r²SCAN+rVV10 run on antiperovskite K₃AuO(210), outermost layer KAu, subsurface K₂O, from the bulk band edges finished: surface ionisation energy = 2.73 eV
HSE06 run on Na₂Zn(OH)₄(010) (space group P2₁/c), outermost layer H, subsurface O, OH₂, Na and OH, from the bulk band edges finished: surface ionisation energy = 6.72 eV